Calculated properties

According to r2SCAN+U+rVV10, I6 Mn1 Rb2 (Fm-3m) has a mean atoms-in-molecules (AIM) charge on Rb of 0.85 e, a mean atoms-in-molecules (AIM) charge on Mn of 1.18 e and a mean atoms-in-molecules (AIM) charge on I of -0.48 e.